DFT results

NiO [R-3m], +1.5% uniaxial strain along [1-100], other dimensions held | r2SCAN (remark: doubtful) | conduction-band effective mass: 1.08 m0
bismuth disulfide (BiS2) [P21] | r2SCAN+rVV10 | electron affinity of the monolayer: 3.32 eV | geometric thickness of one layer (without vdW radii): 2.61 angstrom | center-to-center distance between adjacent layers in the bulk: 5.08 angstrom | closest interlayer contact distance: 3.04 angstrom